| crystal | symmetry | system | functional | remark | result | expt. |
|---|---|---|---|---|---|---|
| HfTiO4 | P-1 | interstitial Hf | DD-RSH-CAM | - | transition level above valence band (+4/+3) 3.46 eV; transition level below conduction band (+4/+3) 2.59 eV; transition level above valence band (+3/+2) 5.34 eV; transition level below conduction band (+3/+2) 0.72 eV | - |
| cubic MoMgBa₂O₆ | Fm-3m, no. 225 | substitutional N on the O site | hybrid DFT (HSE06) | - | transition level above valence band (+3/+2) 0.81 eV; transition level below conduction band (+3/+2) 2.65 eV; transition level above valence band (+2/-1) 1.54 eV; transition level below conduction band (+2/-1) 1.91 eV | - |
| RhSbSe | P213 | Se vacancy | r2SCAN with HSE06 band edges | - | transition level above valence band (+2/+1) 0.34 eV; transition level below conduction band (+2/+1) 0.85 eV; transition level above valence band (+1/0) 0.40 eV; transition level below conduction band (+1/0) 0.79 eV | - |
| tetragonal hafnium dioxide | - | O-site vacancy | r2SCAN with HSE06 band edges | further charges may be stable | transition level above valence band (+2/0) 4.61 eV; transition level below conduction band (+2/0) 1.76 eV | - |
| Nb3Sb2Te5 | I-43m | As on Te's site, site 8c at 0.34 0.34 0.34 | r2SCAN with HSE06 band edges | - | transition level above valence band (0/-1) 0.05 eV; transition level below conduction band (0/-1) 1.20 eV | - |
| X1-lutetium orthosilicate | - | interstitial Si | r2SCAN with HSE06 band edges | - | transition level above valence band (0/-1) 4.86 eV; transition level below conduction band (0/-1) 1.49 eV; transition level above valence band (-1/-2) 4.88 eV; transition level below conduction band (-1/-2) 1.46 eV | - |
| In3AsSe3 | Cm | I on Se's site, site 2a at 0.18 0 0.09 | hybrid DFT (HSE06) | - | transition level above valence band (+1/0) 0.89 eV; transition level below conduction band (+1/0) 0.01 eV | - |
| hexagonal barium monotelluride | P6₃/mmc, no. 194 | substitutional K on the Ba site | r2SCAN+rVV10 with HSE06 band edges | further charges may be stable | transition level above valence band (0/-1) 0.10 eV; transition level below conduction band (0/-1) 1.90 eV | - |
| rhombohedral NiSrF₆ | R-3m, no. 166 | substitutional Nd on the Sr site | hybrid DFT (HSE06) | further charges may be stable; 4f levels left out | transition level above valence band (+1/0) 2.34 eV; transition level below conduction band (+1/0) 1.60 eV | - |
| monoclinic ordered In₁.₇₅Ga₀.₂₅O₃ | C2/c, no. 15 | interstitial O | r2SCAN with HSE06 band edges | further charges may be stable | transition level above valence band (+2/+1) 0.51 eV; transition level below conduction band (+2/+1) 2.15 eV; transition level above valence band (+1/0) 0.86 eV; transition level below conduction band (+1/0) 1.79 eV; transition level above valence band (0/-2) 2.37 eV; transition level below conduction band (0/-2) 0.28 eV | - |
| zinc-blende magnesium selenide | - | substitutional Cu on the Mg site | r2SCAN+rVV10 with HSE06 band edges | - | transition level above valence band (+1/0) 0.48 eV; transition level below conduction band (+1/0) 3.18 eV; transition level above valence band (0/-1) 1.65 eV; transition level below conduction band (0/-1) 2.02 eV | - |
| SrMgNiH4 | P213 | Sr vacancy | r2SCAN with HSE06 band edges | - | transition level above valence band (-1/-2) 1.15 eV; transition level below conduction band (-1/-2) 1.65 eV | - |
| trigonal MgCa₂O₃ | P-3m1, no. 164 | substitutional Li on the Mg site | DD-RSH-CAM | further charges may be stable | transition level above valence band (+1/0) 1.33 eV; transition level below conduction band (+1/0) 6.21 eV; transition level above valence band (0/-1) 1.83 eV; transition level below conduction band (0/-1) 5.71 eV | - |
| SrBiO3 | P21/c | O vacancy, site 4e at 0.23 0.69 0.45 | hybrid DFT (HSE06) | further charges may be stable | transition level above valence band (+2/0) 0.43 eV; transition level below conduction band (+2/0) 0.76 eV | - |
| orthorhombic Bi₃B₅O₁₂ | Pnma, no. 62 | substitutional Si on the B site, multiplicity 4, Wyckoff letter c, fractional position 0.2, 0.25, 0.99 | r2SCAN+rVV10 with HSE06 band edges | - | transition level above valence band (+1/0) 3.70 eV; transition level below conduction band (+1/0) 1.00 eV | - |
| a-O₀.₆Y₀.₄ | - | N at an interstitial site, site average | hybrid DFT (HSE06) | this method failed its lab check; a learned potential made the glass | transition level above valence band (+1/0) 1.97 eV; transition level below conduction band (+1/0) 3.18 eV; transition level above valence band (0/-1) 2.40 eV; transition level below conduction band (0/-1) 2.75 eV; transition level above valence band (-1/-2) 3.48 eV; transition level below conduction band (-1/-2) 1.67 eV | - |
| Sr2ZnSbP | P21/m | Li on Sr's site, site 2e at 0.19 0.25 0.4 | r2SCAN+rVV10 with HSE06 band edges | - | transition level above valence band (0/-1) 0.01 eV; transition level below conduction band (0/-1) 0.98 eV | - |
| monoclinic ordered AgAlTe₀.₅Se₁.₅ | C2, no. 5 | substitutional Si on the Al site | r2SCAN+rVV10 with HSE06 band edges | further charges may be stable | transition level above valence band (+1/-1) 1.84 eV; transition level below conduction band (+1/-1) 0.35 eV | - |
| tetragonal Ga₂TeS₂ | I4₁md, no. 109 | substitutional Si on the Ga site | r2SCAN+rVV10 with HSE06 band edges | further charges may be stable | transition level above valence band (+1/-1) 2.24 eV; transition level below conduction band (+1/-1) 0.78 eV | - |
| orthorhombic BiSbSe₃ | - | interstitial Se | hybrid DFT (HSE06) | - | transition level above valence band (+2/0) 0.58 eV; transition level below conduction band (+2/0) 0.76 eV; transition level above valence band (0/-2) 1.27 eV; transition level below conduction band (0/-2) 0.07 eV | - |
| zinc-blende cadmium(II) selenide | F-43m, no. 216 | substitutional As on the Se site | r2SCAN+rVV10 with HSE06 band edges | - | transition level above valence band (0/-1) 0.83 eV; transition level below conduction band (0/-1) 0.69 eV | CdSe (P63mc): defect level above the valence band 750 meV (for As, acceptor) |
| orthorhombic Ca₃AsN | Pnma, no. 62 | interstitial Ca | hybrid DFT (HSE06) | further charges may be stable | transition level above valence band (+2/+1) 1.67 eV; transition level below conduction band (+2/+1) 0.04 eV; transition level above valence band (+1/0) 1.70 eV; transition level below conduction band (+1/0) 0.00 eV | - |
| monoclinic HfKS₂F | P2₁/m, no. 11 | substitutional N on the S site, at (0.68, 0.25, 0.97) on a 2e lattice site | hybrid DFT (HSE06) | - | transition level above valence band (+1/-1) 0.73 eV; transition level below conduction band (+1/-1) 2.02 eV | - |
| delafossite AgInO2 | R-3m | Sn on In's site | DD-RSH-CAM | further charges may be stable | transition level above valence band (+1/0) 2.30 eV; transition level below conduction band (+1/0) 0.06 eV | - |